## Hg2PoTe in P2/m
HSE06 with spin-orbit coupling results
HSE06 band gap including spin–orbit coupling: 0.04 eV
signed inversion gap at the HSE06 level (positive if normal, negative if inverted): 0.28 eV
HSE06 topologically non-trivial gap: 0.00 eV